compound	space group	functional	remark	result
Ag2HgGeTe4	I-4	HSE06 with spin–orbit coupling	-	undoped Seebeck coefficient with scattering by density of states (300 K) -528 μV/K; undoped Seebeck coefficient with scattering by density of states (600 K) -256 μV/K; undoped Seebeck coefficient with scattering by density of states (900 K) -176 μV/K
BiLaO2Te	I4mm	HSE06 with spin–orbit coupling	-	undoped Seebeck coefficient with scattering by density of states (600 K) -809 μV/K; undoped Seebeck coefficient with scattering by density of states (900 K) -521 μV/K
Cd2OTe	I-42d	r2SCAN with spin–orbit coupling	The undoped crystal's own electrons and holes change the coefficient by 10 μV/K or more up to 10²⁰ per cm³ at 300 K, up to 10²⁰ at 600 K and up to 10²¹ at 900 K, and the second set's often at heavier doping and lower temperature too. Those values, of which some even have their sign reversed, hang on the gap, and on giving electrons and holes the same relaxation time. r2SCAN usually makes a gap too narrow. HSE06 gives these bands a gap of 0.41 eV	undoped Seebeck coefficient with scattering by density of states (300 K) -45 μV/K; undoped Seebeck coefficient with scattering by density of states (600 K) -35 μV/K; undoped Seebeck coefficient with scattering by density of states (900 K) -32 μV/K
Bi3AsS6	Cmc2_1	r2SCAN with spin–orbit coupling	The undoped crystal's own electrons and holes change the coefficient by 10 μV/K or more up to 10¹⁸ per cm³ at 900 K, and the second set's often at heavier doping and lower temperature too. Those values hang on the gap, and on giving electrons and holes the same relaxation time. r2SCAN usually makes a gap too narrow. HSE06 gives these bands a gap of 1.38 eV	undoped Seebeck coefficient with scattering by density of states (600 K) -168 μV/K; undoped Seebeck coefficient with scattering by density of states (900 K) -110 μV/K
safflorite (cobalt diarsenide)	Pnnm	HSE06 with spin–orbit coupling	-	undoped Seebeck coefficient with scattering by density of states (300 K) -20 μV/K; undoped Seebeck coefficient with scattering by density of states (600 K) -31 μV/K; undoped Seebeck coefficient with scattering by density of states (900 K) -37 μV/K
AgBiS2	R-3m	r2SCAN with spin–orbit coupling	The undoped crystal's own electrons and holes change the coefficient by 10 μV/K or more up to 10¹⁹ per cm³ at 600 K and up to 10²⁰ at 900 K, and the second set's often at heavier doping and lower temperature too. Those values hang on the gap, and on giving electrons and holes the same relaxation time. r2SCAN usually makes a gap too narrow. HSE06 gives these bands a gap of 0.67 eV	undoped Seebeck coefficient with scattering by density of states (300 K) -518 μV/K; undoped Seebeck coefficient with scattering by density of states (600 K) -244 μV/K; undoped Seebeck coefficient with scattering by density of states (900 K) -145 μV/K
CuScSi	Pnma	r2SCAN with spin–orbit coupling	The undoped crystal's own electrons and holes change the coefficient by 10 μV/K or more up to 10²¹ per cm³ at 300 K, up to 10²¹ at 600 K and up to 10²¹ at 900 K, and the second set's often at heavier doping and lower temperature too. Those values hang on the overlap, and on giving electrons and holes the same relaxation time. r2SCAN can close a real gap. HSE06 gives these bands no gap	undoped Seebeck coefficient with scattering by density of states (300 K) 0 μV/K; undoped Seebeck coefficient with scattering by density of states (600 K) 2 μV/K; undoped Seebeck coefficient with scattering by density of states (900 K) 6 μV/K
CuCeCsS3	Cmcm	r2SCAN with spin–orbit coupling	The undoped crystal's own electrons and holes change the coefficient by 10 μV/K or more up to 10¹⁸ per cm³ at 600 K and up to 10¹⁹ at 900 K, and the second set's often at heavier doping and lower temperature too. Those values hang on the gap, and on giving electrons and holes the same relaxation time. r2SCAN usually makes a gap too narrow	undoped Seebeck coefficient with scattering by density of states (600 K) 622 μV/K; undoped Seebeck coefficient with scattering by density of states (900 K) 423 μV/K
YRh3Si2	Imma	r2SCAN with spin–orbit coupling	The undoped crystal's own electrons and holes change the coefficient by 10 μV/K or more up to 10²¹ per cm³ at 300 K, up to 10²¹ at 600 K and up to 10²¹ at 900 K, and the second set's often at heavier doping and lower temperature too. Those values hang on the overlap, and on giving electrons and holes the same relaxation time	undoped Seebeck coefficient with scattering by density of states (300 K) -6 μV/K; undoped Seebeck coefficient with scattering by density of states (600 K) -6 μV/K; undoped Seebeck coefficient with scattering by density of states (900 K) -5 μV/K
CuBaSeF	P4/nmm	r2SCAN with spin–orbit coupling	-	undoped Seebeck coefficient with scattering by density of states (900 K) -912 μV/K
Mo3WTe2Se6	P3m1	HSE06 with spin–orbit coupling	-	undoped Seebeck coefficient with scattering by density of states (600 K) -391 μV/K; undoped Seebeck coefficient with scattering by density of states (900 K) -250 μV/K
LuHCl	R-3m	r2SCAN with spin–orbit coupling	The undoped crystal's own electrons and holes change the coefficient by 10 μV/K or more up to 10²⁰ per cm³ at 300 K, up to 10²⁰ at 600 K and up to 10²⁰ at 900 K, and the second set's often at heavier doping and lower temperature too. Those values, of which some even have their sign reversed, hang on the overlap, and on giving electrons and holes the same relaxation time. r2SCAN can close a real gap. HSE06 gives these bands no gap	undoped Seebeck coefficient with scattering by density of states (300 K) 46 μV/K; undoped Seebeck coefficient with scattering by density of states (600 K) 90 μV/K; undoped Seebeck coefficient with scattering by density of states (900 K) 89 μV/K
orthorhombic silver indium sulfide	-	HSE06 with spin–orbit coupling	-	undoped Seebeck coefficient with scattering by density of states (900 K) -889 μV/K
W3MoS8	P-6m2	HSE06 with spin–orbit coupling	-	undoped Seebeck coefficient with scattering by density of states (600 K) 206 μV/K; undoped Seebeck coefficient with scattering by density of states (900 K) 262 μV/K
spinel Sc2ZnSe4	-	HSE06 with spin–orbit coupling	-	undoped Seebeck coefficient with scattering by density of states (600 K) -665 μV/K; undoped Seebeck coefficient with scattering by density of states (900 K) -457 μV/K
Zr3Ba4S10	I4/mmm	HSE06 with spin–orbit coupling	-	undoped Seebeck coefficient with scattering by density of states (600 K) -1017 μV/K; undoped Seebeck coefficient with scattering by density of states (900 K) -686 μV/K
Bi2Ge3Se6	R3m	r2SCAN with spin–orbit coupling	The undoped crystal's own electrons and holes change the coefficient by 10 μV/K or more up to 10²⁰ per cm³ at 300 K, up to 10²¹ at 600 K and up to 10²¹ at 900 K, and the second set's often at heavier doping and lower temperature too. Those values, of which some even have their sign reversed, hang on the overlap, and on giving electrons and holes the same relaxation time. r2SCAN can close a real gap. HSE06 gives these bands no gap	undoped Seebeck coefficient with scattering by density of states (300 K) 13 μV/K; undoped Seebeck coefficient with scattering by density of states (600 K) 23 μV/K; undoped Seebeck coefficient with scattering by density of states (900 K) 28 μV/K
PtCa2O4	Pbam	r2SCAN with spin–orbit coupling	The undoped crystal's own electrons and holes change the coefficient by 10 μV/K or more up to 10¹⁸ per cm³ at 900 K, and the second set's often at heavier doping and lower temperature too. Those values hang on the gap, and on giving electrons and holes the same relaxation time. r2SCAN usually makes a gap too narrow. HSE06 gives these bands a gap of 2.85 eV	undoped Seebeck coefficient with scattering by density of states (900 K) -257 μV/K
ZnCdSe2	Pmn2_1	HSE06 with spin–orbit coupling	-	undoped Seebeck coefficient with scattering by density of states (900 K) -996 μV/K
CuInSeS	Cc	r2SCAN with spin–orbit coupling	The undoped crystal's own electrons and holes change the coefficient by 10 μV/K or more up to 10¹⁸ per cm³ at 300 K, up to 10¹⁹ at 600 K and up to 10²⁰ at 900 K, and the second set's often at heavier doping and lower temperature too. Those values, of which some even have their sign reversed, hang on the gap, and on giving electrons and holes the same relaxation time. r2SCAN usually makes a gap too narrow. HSE06 gives these bands a gap of 1.00 eV	undoped Seebeck coefficient with scattering by density of states (300 K) -357 μV/K; undoped Seebeck coefficient with scattering by density of states (600 K) -157 μV/K; undoped Seebeck coefficient with scattering by density of states (900 K) -102 μV/K
palladium(II) hexafluoroantimonate (PdSb2F12)	P-1	r2SCAN with spin–orbit coupling	The undoped crystal's own electrons and holes change the coefficient by 10 μV/K or more up to 10¹⁹ per cm³ at 600 K and up to 10²⁰ at 900 K, and the second set's often at heavier doping and lower temperature too. Those values, of which some even have their sign reversed, hang on the gap, and on giving electrons and holes the same relaxation time. r2SCAN usually makes a gap too narrow. HSE06 gives these bands a gap of 2.87 eV; The holes are so heavy that they may hop rather than move in bands, which the calculation assumes	undoped Seebeck coefficient with scattering by density of states (600 K) -720 μV/K; undoped Seebeck coefficient with scattering by density of states (900 K) -510 μV/K
BaSrAuN	Cmcm	r2SCAN with spin–orbit coupling	The undoped crystal's own electrons and holes change the coefficient by 10 μV/K or more up to 10¹⁹ per cm³ at 300 K, up to 10²⁰ at 600 K and up to 10²¹ at 900 K, and the second set's often at heavier doping and lower temperature too. Those values, of which some even have their sign reversed, hang on the gap, and on giving electrons and holes the same relaxation time. r2SCAN usually makes a gap too narrow	undoped Seebeck coefficient with scattering by density of states (300 K) -215 μV/K; undoped Seebeck coefficient with scattering by density of states (600 K) -160 μV/K; undoped Seebeck coefficient with scattering by density of states (900 K) -164 μV/K